{"compound": "Hf2Pd2AlBi", "space_group": "#122", "system": "mobile holes (h⁺)", "method": "HSE06 + spin-orbit coupling", "Seebeck coefficient (1e+18 cm⁻³ doping, 600 K) [μV/K]": 364, "Seebeck coefficient (1e+19 cm⁻³ doping, 600 K) [μV/K]": 485, "Seebeck coefficient (1e+20 cm⁻³ doping, 600 K) [μV/K]": 294, "Seebeck coefficient (1e+21 cm⁻³ doping, 600 K) [μV/K]": 114}
{"compound": "Sr3PbSe2S2", "space_group": "#123", "method": "r²SCAN+rVV10", "bulk modulus K [GPa]": 52}
{"compound": "CdI2-type SiS2", "space_group": "#164", "method": "HSE06+D3(BJ)", "remark": "doubtful: it includes the strain energy of another functional's geometry", "E_f [eV/atom]": -0.79, "experiment": "SiS2 (Ibam): formation enthalpy -250.6 kJ/mol (298 K)"}
{"compound": "K2PO3F", "space_group": "#62", "method": "r²SCAN", "K 3p orbital occupancy per atom": 6.0, "occupied K 3p band center relative to the valence band maximum [eV]": -11.39, "P 3p orbital occupancy per atom": 1.1, "occupied P 3p band center relative to the valence band maximum [eV]": -4.49, "O 2p orbital occupancy per atom": 5.1, "occupied O 2p band center relative to the valence band maximum [eV]": -2.14}
{"compound": "SrZn3Ti4O12", "space_group": "Im-3", "method": "r²SCAN", "Zn 3d orbital occupancy per atom": 9.9, "occupied Zn 3d band center relative to the valence band maximum [eV]": -4.85, "Ti 3d orbital occupancy per atom": 2.0, "occupied Ti 3d band center relative to the valence band maximum [eV]": -3.44, "O 2p orbital occupancy per atom": 5.0, "occupied O 2p band center relative to the valence band maximum [eV]": -2.65}
{"compound": "GaZr6N4", "space_group": "Cmcm", "method": "r²SCAN", "shear modulus [GPa]": 105, "elastic modulus [GPa]": 267}
{"compound": "GaTi4Ge2AsO16", "space_group": "#51", "method": "r²SCAN", "E_f [eV/atom]": -2.50}
{"compound": "AgGaMo2O8", "space_group": "#164", "method": "r²SCAN", "energy above the convex hull [meV/atom]": 26, "cohesive energy per atom [eV/atom]": 5.14, "volumetric mass density [g/cc]": 4.72}
{"compound": "AgCSO3F3", "space_group": "#148", "method": "an optimally tuned hybrid with spin-orbit coupling", "computed energy band gap [eV]": 7.25}
{"compound": "YMg2", "space_group": "#227", "method": "r²SCAN", "Y 4d projected DOS at the Fermi level (states/eV per Y atom)": 1.81}
{"compound": "MgZnSe2", "space_group": "R3m", "system": "Se vacancy, site 3a at 0 0 0.13", "method": "DD-RSH-CAM", "transition level (0/2+) above Ev [eV]": 2.31, "transition level (0/2+) below Ec [eV]": 1.26, "acceptor ionization energy (-/0) [eV]": 3.32, "acceptor level (-/0) below Ec [eV]": 0.25, "double acceptor level (2-/-) above Ev [eV]": 3.53, "double acceptor level (2-/-) below Ec [eV]": 0.04}
{"compound": "cubic BAs", "system": "(210)-oriented surface", "method": "r²SCAN+rVV10", "remark": "may be polar", "surface formation energy [J/m²]": 2.05}